DFT results

PBEsol+DMFT predicts that NbFeCoGa (F-43m, #216) has a linear specific heat coefficient γ of 24.340 mJ/(mol K²).
DFT-r2SCAN gives YPdCu (C2/m) an energy above the convex hull of 42 meV atom⁻¹, a cohesive energy per atom of 4.63 eV per atom, an electronic DOS g(E<sub>F</sub>) of 0.46 per eV per atom, a γ<sub>band</sub> of 3.24 mJ/(mol K²) and a mass per unit volume of 7.69 g/cm³.